Within HSE06 with spin–orbit coupling, Cu2HgSnTeSe3 (Cm) is found to have a hole effective mass along the heaviest direction of 1.2 m_e, a mh* (DOS) of 0.48 m_e and an effective density of states in the valence band at room temperature of 8.3e+18 cm^-3.